[LDA+U] Li3Mg2Ni2O8Ru (#35) (remark: with a gain too small to trust): spin-spiral wavenumber q (generalised Bloch theorem) = 356 ° per nm
[LDA+U] iron molybdenum oxide (Fe2MoO6) (#160): spin-spiral wavenumber q (generalised Bloch theorem) = 366 ° per nm